According to rev-vdW-DF2, BiTlO2 [Cm] has a unit-cell volume (8 atoms) of 149.8 Å³.
At the BEEF-vdW level, GaZr4Si [I422] shows a volume of the unit cell (Z = 2) of 239.7 Å³.
At the PBEsol level, Hg2AsI [R3m] shows a conventional cell volume (hexagonal axes, 12 atoms) of 401.0 Å³ and a volume per atom of 33.42 Å³.
According to r²SCAN+U, GeV2O6 [C2/m] has a cell volume V of 182.2 Å³, a number of formula units Z of 2 and a volume per atom of 10.12 Å³.